First-principles data

[r2SCAN with HSE06 band edges] bismuth copper selenium oxide (space group P4/nmm, tetragonal), Mg atom occupying a Cu lattice site, growth conditions most conducive to defect formation: E_f(q = +1, EF = E_VBM) = 1.41 eV, E_f(q = 0, EF = E_VBM) = 2.54 eV